Calculated properties

Q: What does r2SCAN give for PdGa2O3 (space group P2/m) (remark: the magnetic order is undecided)?
A: The magnetic moment is 0.00 μB per formula unit.